First-principles data

Boltzmann equation in r2SCAN+U predicts that olivine LiFeAsO4 [Pnma] has an average phonon linewidth-to-frequency ratio at 300 K from the Boltzmann transport equation with r2SCAN+U of 8.71 %.